First-principles data

FeRhIrPd (P4mm, no. 99); DFT (r2SCAN); states at the Fermi level per eV per atom of its element (Fe 3d): 0.71; states at the Fermi level per eV per atom of its element (Rh 4d): 1.44; states at the Fermi level per eV per atom of its element (Ir 5d): 0.92; states at the Fermi level per eV per atom of its element (Pd 4d): 0.64
zinc-blende GeSi (F-43m); hybrid DFT (HSE06); formation energy: 0.02 eV/atom
UPdSb2 (P4/nmm, no. 129); DFT (r2SCAN); volume: 23.7 Å³/atom
Pt7Sn3 (C2/m, no. 12); DFT (r2SCAN); mean Bader charge (Pt): -0.49 e; mean Bader charge (Sn): 1.14 e
ZnIn8Bi2 (Immm, no. 71); DFT (r2SCAN); resistivity times mean free path along worst axis: 15.9 ×10⁻¹⁶ Ω m²
Pt3Au (Pm-3m, no. 221); DFT (r2SCAN); electrons per atom (filled shells, Pt 5d): 9.0; band centre from the Fermi level (filled shells, Pt 5d): -3.03 eV; electrons per atom (filled shells, Au 5d): 9.6; band centre from the Fermi level (filled shells, Au 5d): -4.36 eV
SrFe5As3 (Cmcm, no. 63); DFT (r2SCAN); nearest neighbours (Fe–As): 2.42 Å; nearest neighbours (Fe–Fe): 2.44 Å; nearest neighbours (Sr–As): 3.12 Å
K4H2ClBr (P2/m, no. 10); evGW0@r2SCAN; computed smallest direct gap: 6.838 eV